DFT results

Sr4GeSi3O8(OH)8 (space group P1) by r2SCAN meta-GGA → magnetic moment 0.00 μB per formula unit
KLiPaS3 (space group P21/m) by r2SCAN+rVV10 → magnetic moment 0.00 μB per formula unit
BeMoO4 (space group I-4) by r2SCAN meta-GGA → net magnetic moment per f.u. 0.00 μB
MnFeNi6 (space group P4/mmm) by r2SCAN meta-GGA → net magnetic moment 10.71 μB per formula unit